PBEsol+DMFT run on AlRuSrO6(11-20) slab [P312, No. 149], 5.0 Å thick film finished: maximum dynamically screened moment of a d shell in the paramagnetic state = 0.743 μ_B, largest instantaneous d-shell magnetic moment = 1.762 μ_B
PBEsol+DMFT run on GeCr2VSe6 [R3, No. 146] finished: maximum dynamically screened moment of a d shell in the paramagnetic state = 3.278 μ_B, largest instantaneous d-shell magnetic moment = 3.500 μ_B
PBEsol+DMFT run on TaTi2C2N [P-3m1, No. 164] finished: maximum dynamically screened moment of a d shell in the paramagnetic state = 0.086 μ_B, largest instantaneous d-shell magnetic moment = 1.477 μ_B
PBEsol+DMFT run on LaRuPbSi [P21/m], +2% uniaxial strain along [010] finished: maximum dynamically screened moment of a d shell in the paramagnetic state = 0.038 μ_B, largest instantaneous d-shell magnetic moment = 1.452 μ_B, quasiparticle mass renormalisation = 1.057
PBEsol+DMFT run on VTaBa2N6 [Amm2, No. 38] finished: maximum dynamically screened moment of a d shell in the paramagnetic state = 0.027 μ_B, largest instantaneous d-shell magnetic moment = 1.623 μ_B
PBEsol+DMFT run on Fe3SrBa2O9 [P-3m1, No. 164], shear strain of +1.5% between the [11-20] and [1-100] directions finished: maximum dynamically screened moment of a d shell in the paramagnetic state = 3.800 μ_B, largest instantaneous d-shell magnetic moment = 3.953 μ_B
PBEsol+DMFT run on CuCoAl2 [P4/mmm] finished: maximum dynamically screened moment of a d shell in the paramagnetic state = 0.258 μ_B, largest instantaneous d-shell magnetic moment = 1.327 μ_B, quasiparticle mass renormalisation = 1.408
PBEsol+DMFT run on W3VSe8 [Pmm2, No. 25] finished: maximum dynamically screened moment of a d shell in the paramagnetic state = 0.395 μ_B, largest instantaneous d-shell magnetic moment = 1.852 μ_B, quasiparticle mass renormalisation = 1.256
PBEsol+DMFT run on VCr4Te8 [P-3m1, No. 164], Sb substituting for Te (Sb(Te)) (4-fold site), 1 of 16 replaced finished: maximum dynamically screened moment of a d shell in the paramagnetic state = 3.303 μ_B, largest instantaneous d-shell magnetic moment = 3.536 μ_B
PBEsol+DMFT run on V2CrBaO8 [P-3m1, No. 164] finished: maximum dynamically screened moment of a d shell in the paramagnetic state = 1.901 μ_B, largest instantaneous d-shell magnetic moment = 2.271 μ_B
PBEsol+DMFT run on CoAl7Pd4 [Amm2, No. 38], intermediate pair finished: maximum dynamically screened moment of a d shell in the paramagnetic state = 1.450 μ_B, largest instantaneous d-shell magnetic moment = 1.820 μ_B
PBEsol+DMFT run on VSn3Se3Te5 [P3m1, No. 156], at the lattice parameters of Mo3VSe3Te5 finished: maximum dynamically screened moment of a d shell in the paramagnetic state = 0.592 μ_B, largest instantaneous d-shell magnetic moment = 1.939 μ_B, quasiparticle mass renormalisation = 1.202